First-principles data

r²SCAN+U predicts that Ni3(AsO4)2 (space group Cmce) has a cell volume V of 546.5 Å³ and a number of atoms in the cell of 52.

r²SCAN gives actinium germanide (Ac<sub>5</sub>Ge<sub>3</sub>) (space group #193) a cell volume V (Z = 2) of 557.4 Å³.